First-principles data

## anti-K2NiF4-type K₄OBr₂(001) surface, K-terminated, with Br beneath
r2SCAN+rVV10 results
surface energy: 0.17 J m⁻²

## PtFe₂O (C2, monoclinic)
r2SCAN results
per-atom electron population of the occupied Fe(3d) states: 6.3
barycentre of the filled part of the Fe 3d band referenced to the Fermi energy: -3.67 eV
per-atom electron population of the occupied Pt(5d) states: 9.1
barycentre of the filled part of the Pt 5d band referenced to the Fermi energy: -3.41 eV
per-atom electron population of the occupied O(2p) states: 5.1
barycentre of the filled part of the O 2p band referenced to the Fermi energy: -5.37 eV

## AgIr₃Y₄ (R3̄m, rhombohedral)
r2SCAN results
real part of the dielectric function at 633 nm: -6.1
Im(ε) at 633 nm: 13

## CaNa₂S₃ (P1̄, triclinic)
r2SCAN results
mean Bader atomic volume of sodium: 10.2 Å^3
mean Bader atomic volume of calcium: 13.8 Å^3
mean Bader atomic volume of sulfur: 35.7 Å^3